DFT results

tungsten tin sulfide (WSnS4) (space group #187) by rVV10 -> unit cell volume 124.6 Å³, number of formula units Z 1
hexagonal InGaO3 (space group #194) by DFT (LDA) -> unit-cell volume (Z = 2) 114.1 Å³, volume per atom 11.41 Å³
SrHfGeO5 (space group #15) by DFT-r2SCAN -> cell volume 447.4 Å³, number of formula units Z 4
Rh-In-Sn compound Rh2In2Sn (space group #164) by SevenNet-l3i5 (machine-learned potential) -> cell volume 100.3 Å³, number of formula units Z 1